Calculated properties

DFT (PBEsol) predicts that Cu2 Sc1 Si2 (space group I4/mmm, #139) has a lowest optical phonon at the zone centre (negative if imaginary) of 139.7 cm⁻¹, a mean linear thermal expansion coefficient at 300 K of 11.25 10⁻⁶/K, a mean Grüneisen parameter at 300 K of 1.730, a heat capacity at constant pressure at 300 K of 113.15 J/(mol K) and an entropy at 298.15 K of 132.40 J/(mol K).